DFT results

Task: estimate the GGA-PBEsol result for SrPb3Zr4Se12 (Pm).
Answer: conventional cell volume 513.0 Å³ and number of formula units Z 1

Task: estimate the GGA-PBE result for InCl (Pm-3m).
Answer: conventional cell volume (2 atoms) 56.94 Å³

Q: What does PBE+D3(BJ) give for InGaTe2 (R3m)?
A: The conventional cell volume (hexagonal axes, 12 atoms) is 387.7 Å³.

Task: estimate the vdW-DF3-opt2 result for Pb7O4(BO3)Br3 (C2/c).
Answer: conventional cell volume (144 atoms) 3089 Å³